First-principles data

Task: estimate the HSE06 + SOC result for PtS (P42/m).
Answer: Seebeck coefficient S of the undoped material at 600 K -326 uV/K and Seebeck coefficient S of the undoped material at 900 K -229 uV/K

Task: estimate the r²SCAN+rVV10 result for gamma-PdCl2 (P21/c).
Answer: root-mean-square displacement of Pd along one axis at 298 K 0.113 angstrom and root-mean-square displacement of Cl along one axis at 298 K 0.135 angstrom

Q: What does r2SCAN meta-GGA give for CuMn5Se8 (F-43m)?
A: The elastic tensor component C11 is 82.7 GPa, the elastic tensor component C12 is 61.4 GPa and the elastic tensor component C44 is 29.0 GPa.

Task: estimate the r2SCAN meta-GGA result for Nb6RuZn (P4/mmm).
Answer: volume 17.0 Å³ per atom

Task: estimate the DD-RSH-CAM result for an indium interstitial (In_i) in Ba3In2O6 (I4/mmm) (remark: further charges may be stable).
Answer: (+3/+2) CTL above the VBM 3.01 eV, (+3/+2) CTL below the CBM 0.09 eV, (+2/+1) CTL above the VBM 3.06 eV, (+2/+1) CTL below the CBM 0.04 eV, (+1/0) CTL above the VBM 3.09 eV and (+1/0) CTL below the CBM 0.01 eV

Task: estimate the r2SCAN meta-GGA result for FrLaS2 (P63/mmc).
Answer: volume 33.7 Å³ per atom

Q: What does r2SCAN meta-GGA give for LaCuAs (P63/mmc)?
A: The worst-axis resistivity scaling figure of merit ρ_0 × λ is 22.5 ×10⁻¹⁶ Ω m².

Q: What does BLYP give for ZnInPSe (R3m)?
A: The calculated min. direct gap is 0.410 eV.

Q: What does HSE06 hybrid DFT give for Ba2Ge3Si (P-6m2)?
A: The formation enthalpy is -0.41 eV/atom.

Q: What does r2SCAN meta-GGA give for substitutional arsenic on the phosphorus site (AsP) in IrPTe (Pbca) (substitution level 1/8)?
A: The energy of substitution is 0.30 eV.

Task: estimate the r²SCAN+rVV10 result for In2Te2S (I41md).
Answer: number of 5s electrons per indium atom in filled states 1.1, occupied In 5s band centre relative to the VBM -5.98 eV, number of 5p electrons per indium atom in filled states 1.6, number of 5s electrons per tellurium atom in filled states 1.7, occupied Te 5s band centre relative to the VBM -10.73 eV and number of 5p electrons per tellurium atom in filled states 4.3

Q: What does r²SCAN and r²SCAN+rVV10 give for Al2SbP (P-4m2) (remark: signs depend on the cell's orientation)?
A: The Pockels tensor component r13 (electronic part) is -1.54 pm/V and the Pockels tensor component r51 (electronic part) is -1.50 pm/V.